Calculated properties

| Formula | Symmetry | Theory | ΔH_f [eV/atom] |
|---|---|---|---|
| Be1 H1 O5 Pu1 | C2/c | DFT (r2SCAN) | -2.13 |
| Cu3 Ga4 Pt1 Sr2 | P-4m2 | DFT (r2SCAN) | -0.46 |